When CoZnCa$_{3}$O$_{6}$ (space group C2/c, #15) is calculated with r2SCAN+U, the EFG tensor eigenvalue V$_{zz}$ for Zn is -4.81 ×10²¹ V/m², the η$_{Q}$(Zn) is 0.19, the magnitude of C$_{Q}$(Zn) is 14.2 MHz, the Zn NQR frequency ν$_{NQR}$ (highest line) is 4.23 MHz, the EFG tensor eigenvalue V$_{zz}$ for Co is -14.5 ×10²¹ V/m² and the η$_{Q}$(Co) is 0.56.
When UIBr$_{6}$ (space group C2/m, #12) is calculated with r2SCAN+rVV10, the EFG tensor eigenvalue V$_{zz}$ for I is 180 ×10²¹ V/m², the η$_{Q}$(I) is 0.01, the magnitude of C$_{Q}$(I) is 2998 MHz and the I NQR frequency ν$_{NQR}$ (highest line) is 900 MHz.
We ran r2SCAN on Na$_{2}$HgC$_{2}$O$_{6}$ (space group R-3, #148) and found that its EFG tensor eigenvalue V$_{zz}$ for Na is -0.19 ×10²¹ V/m², its η$_{Q}$(Na) is 0.00, its magnitude of C$_{Q}$(Na) is 0.477 MHz, its Na NQR frequency ν$_{NQR}$ (highest line) is 0.238 MHz and its η$_{Q}$(C) is 0.00.
We ran r2SCAN+U on FeCaO$_{2}$I (space group C2/m, #12) and found that its EFG tensor eigenvalue V$_{zz}$ for Ca is -3.08 ×10²¹ V/m², its η$_{Q}$(Ca) is 0.21, its magnitude of C$_{Q}$(Ca) is 3.04 MHz, its Ca NQR frequency ν$_{NQR}$ (highest line) is 0.649 MHz, its EFG tensor eigenvalue V$_{zz}$ for Fe is -6.26 ×10²¹ V/m² and its η$_{Q}$(Fe) is 0.57.
When Np$_{3}$NaK$_{3}$Se$_{8}$ (space group R-3m, #166) is calculated with r2SCAN+rVV10, the EFG tensor eigenvalue V$_{zz}$ for K is -1.13 ×10²¹ V/m², the η$_{Q}$(K) is 0.61, the magnitude of C$_{Q}$(K) is 1.65 MHz, the K NQR frequency ν$_{NQR}$ (highest line) is 0.874 MHz, the EFG tensor eigenvalue V$_{zz}$ for Na is 0.28 ×10²¹ V/m² and the η$_{Q}$(Na) is 0.08.
We ran r2SCAN on Ni$_{3}$La$_{2}$Si (space group Fmmm, #69) and found that its EFG tensor eigenvalue V$_{zz}$ for Si is 1.61 ×10²¹ V/m² and its η$_{Q}$(Si) is 0.35.
We ran r2SCAN+U on Rb2CrCl5·H2O (space group Pnma) and found that its EFG tensor eigenvalue V$_{zz}$ for H is 3.63 ×10²¹ V/m², its η$_{Q}$(H) is 0.13, its magnitude of C$_{Q}$(H) is 0.251 MHz and its H NQR frequency ν$_{NQR}$ (highest line) is 0.197 MHz.
We ran r2SCAN on ScMgRh5P2 (space group P4/mmm) and found that its EFG tensor eigenvalue V$_{zz}$ for Sc is -4.19 ×10²¹ V/m², its η$_{Q}$(Sc) is 0.00, its magnitude of C$_{Q}$(Sc) is 22.3 MHz, its Sc NQR frequency ν$_{NQR}$ (highest line) is 4.77 MHz, its EFG tensor eigenvalue V$_{zz}$ for Mg is 0.19 ×10²¹ V/m² and its η$_{Q}$(Mg) is 0.00.
We ran r2SCAN on ordered Sr$_{0.5}$Ca$_{0.5}$Pt$_{2}$ (space group F-43m, #216) and found that its EFG tensor eigenvalue V$_{zz}$ for Sr is 0.00 ×10²¹ V/m² and its EFG tensor eigenvalue V$_{zz}$ for Ca is 0.00 ×10²¹ V/m².
When Co$_{6}$ZrGe$_{6}$ (space group Immm, #71) is calculated with r2SCAN, the EFG tensor eigenvalue V$_{zz}$ for Zr is -7.47 ×10²¹ V/m², the η$_{Q}$(Zr) is 0.13, the magnitude of C$_{Q}$(Zr) is 31.8 MHz and the Zr NQR frequency ν$_{NQR}$ (highest line) is 9.50 MHz.
We ran r2SCAN on GaCo$_{4}$Y$_{2}$Ge$_{3}$ (space group P-4m2, #115) and found that its EFG tensor eigenvalue V$_{zz}$ for Y is 2.57 ×10²¹ V/m², its η$_{Q}$(Y) is 0.47, its EFG tensor eigenvalue V$_{zz}$ for Ga is -5.32 ×10²¹ V/m², its η$_{Q}$(Ga) is 0.03, its magnitude of C$_{Q}$(Ga) is 22.0 MHz and its Ga NQR frequency ν$_{NQR}$ (highest line) is 11.0 MHz.
When GeV$_{4}$Se$_{4}$S$_{4}$ (space group F-43m, #216) is calculated with r2SCAN, the EFG tensor eigenvalue V$_{zz}$ for Ge is 0.25 ×10²¹ V/m², the η$_{Q}$(Ge) is 0.00, the magnitude of C$_{Q}$(Ge) is 1.17 MHz, the Ge NQR frequency ν$_{NQR}$ (highest line) is 0.195 MHz, the EFG tensor eigenvalue V$_{zz}$ for V is -2.12 ×10²¹ V/m² and the η$_{Q}$(V) is 0.37.
When ScZr2Rh3 (space group P4/mmm) is calculated with r2SCAN, the EFG tensor eigenvalue V$_{zz}$ for Sc is -0.64 ×10²¹ V/m², the η$_{Q}$(Sc) is 0.00, the magnitude of C$_{Q}$(Sc) is 3.41 MHz, the Sc NQR frequency ν$_{NQR}$ (highest line) is 0.731 MHz, the EFG tensor eigenvalue V$_{zz}$ for Zr is -0.95 ×10²¹ V/m² and the η$_{Q}$(Zr) is 0.00.
When Ti2CrCoIr2Ga2 (space group P-4m2) is calculated with r2SCAN, the EFG tensor eigenvalue V$_{zz}$ for Ti is 0.63 ×10²¹ V/m², the η$_{Q}$(Ti) is 0.70, the magnitude of C$_{Q}$(Ti) is 3.78 MHz, the Ti NQR frequency ν$_{NQR}$ (highest line) is 0.768 MHz, the EFG tensor eigenvalue V$_{zz}$ for Cr is 1.04 ×10²¹ V/m² and the η$_{Q}$(Cr) is 0.00.
When ZnMn$_{3}$C (space group Pm-3m, #221) is calculated with r2SCAN, the EFG tensor eigenvalue V$_{zz}$ for Mn is -9.00 ×10²¹ V/m², the η$_{Q}$(Mn) is 0.00, the magnitude of C$_{Q}$(Mn) is 71.8 MHz, the Mn NQR frequency ν$_{NQR}$ (highest line) is 21.5 MHz, the EFG tensor eigenvalue V$_{zz}$ for Zn is 0.00 ×10²¹ V/m² and the EFG tensor eigenvalue V$_{zz}$ for C is 0.00 ×10²¹ V/m².
When VTi$_{2}$B$_{6}$ (space group P6/mmm, #191) is calculated with r2SCAN, the EFG tensor eigenvalue V$_{zz}$ for Ti is 1.40 ×10²¹ V/m², the η$_{Q}$(Ti) is 0.00, the magnitude of C$_{Q}$(Ti) is 8.35 MHz, the Ti NQR frequency ν$_{NQR}$ (highest line) is 1.79 MHz, the EFG tensor eigenvalue V$_{zz}$ for V is 2.75 ×10²¹ V/m² and the η$_{Q}$(V) is 0.00.